DFT results

Calculations on RbNaI2 in R-3m with r2SCAN+rVV10 yield a ΔHf of -1.57 eV/atom.
Calculations on KBH4 in No. 186 with r2SCAN+rVV10 yield a ΔHf of -0.45 eV/atom. As measured, KBH4 (Fm-3m) has a formation enthalpy of -227.4 kJ/mol (298 K).